{"formula": "C13H20O4", "sg": "C2, No. 5", "xc": "r2SCAN", "band gap E_g neglecting spin-orbit coupling (r2SCAN) [eV]": 5.26}
{"formula": "Mn3ReAl2", "sg": "Amm2, No. 38", "xc": "RPA@r2SCAN", "ΔH_mix relative to Mn2Al (I4/mmm) and Re2Al (I4/mmm) [meV per atom]": 7.779}
{"formula": "NaAg2I3", "sg": "Cc", "xc": "r2SCAN+rVV10", "⟨q_Bader⟩(Na) [e]": 0.85, "⟨q_Bader⟩(Ag) [e]": 0.34, "⟨q_Bader⟩(I) [e]": -0.51}
{"formula": "NiPu2ZrS5", "sg": "Cmc21, No. 36", "xc": "HSE06", "calculated E_g^dir [eV]": 0.37}